Calculations on zinc-blende CdSe (F-43m, #216) with DFT (LDA) yield a unit cell volume (Z = 4) of 221.9 Å³.
With DFT (PBEsol), we obtain for calcite-type ScBO3 a unit cell volume (hexagonal axes, 30 atoms) of 297.9 Å³ and a volume per atom of 9.930 Å³.
With DFT (PBEsol), we obtain for NiPt (P2/m) a unit cell volume of 154.5 Å³, a number of formula units Z of 6 and a volume per atom of 12.87 Å³.
With DFT (r2SCAN), we obtain for SrPdTl2 (Cmcm, #63) a unit cell volume of 413.8 Å³, a number of atoms in the cell of 16 and a volume per atom of 25.86 Å³.
Calculations on Y5Ga2Ge (I4/mcm, #140) with DFT (r2SCAN) yield a unit cell volume of 811.8 Å³, a number of atoms in the cell of 32 and a volume per atom of 25.37 Å³.
Calculations on W2NbGeSi5 (I4mm, #107) with DFT (PBEsol) yield a unit cell volume of 251.1 Å³ and a number of formula units Z of 2.
With hybrid DFT (HSE06), we obtain for Cs5GeSbAs2 (Pnma, #62) a unit cell volume (36 atoms) of 1579 Å³.
Calculations on Al2VO5 (Cmcm) with r2SCAN+U yield a unit cell volume (Z = 4) of 321.3 Å³.
Calculations on MgGa4 (Cmmm) with DFT (PBE) yield a unit cell volume of 377.0 Å³ and a number of formula units Z of 4.
With DFT (r2SCAN), we obtain for Ba3Zr2TeO9 (P-3m1, #164) a unit cell volume (15 atoms) of 229.2 Å³.
With DFT (r2SCAN), we obtain for ordered Zn0.2Hg0.8Se (I-4, #82) a unit cell volume of 560.0 Å³ and a number of atoms in the cell of 20.
Calculations on Nb2WMo4 (Fmm2) with PET-OMAD-S (machine-learned potential) yield a unit cell volume (Z = 4) of 446.3 Å³.
Calculations on ordered Mg0.25Cd0.75O (Pm-3m, #221) with PET-OMat-S (machine-learned potential) yield a unit cell volume (8 atoms) of 103.3 Å³.
Calculations on Al4Zr3O12 (P4/nbm, #125) with DFT (r2SCAN) yield a unit cell volume of 444.2 Å³ and a number of formula units Z of 2.
With LAK, we obtain for Sr2CaInN (P4/mmm, #123) a unit cell volume of 142.8 Å³ and a number of atoms in the cell of 5.
With PET-OMAD-S (machine-learned potential), we obtain for ordered Hf0.75Zr0.25PtPd2 (I4/mmm, #139) a unit cell volume (32 atoms) of 499.1 Å³.